Task: estimate the DFT-r2SCAN result for Ga2BP3 (space group Cmc21).
Answer: cell volume (24 atoms) 406.8 Å³ and volume per atom 16.95 Å³

Q: What does DFT-PBEsol give for Ni2SiGe (space group Pmc21)?
A: The cell volume V is 99.91 Å³ and the number of formula units Z is 2.

Q: What does DFT-PBE give for In2AuPtGe2 (space group R-3m)?
A: The volume of the conventional unit cell (hexagonal axes) is 396.5 Å³ and the number of atoms in the cell is 18.

Q: What does DFT-PBEsol give for Ge4Sn (space group I-4m2)?
A: The unit cell volume is 514.4 Å³ and the number of formula units Z is 4.

Q: What does DFT-PBEsol give for chalcopyrite TlCuSe2?
A: The unit cell volume (16 atoms) is 402.7 Å³ and the volume per atom is 25.17 Å³.

Q: What does DFT-PBEsol give for AuCd-type PtNb?
A: The unit-cell volume (Z = 2) is 63.48 Å³.

Q: What does mBEEF give for Zn2Ru2LaC (space group P4/mmm)?
A: The unit cell volume (6 atoms) is 94.68 Å³ and the volume per atom is 15.78 Å³.

Task: estimate the N12 result for SnNbSe2 (space group P-6m2).
Answer: volume of the unit cell 90.63 Å³ and number of atoms in the cell 4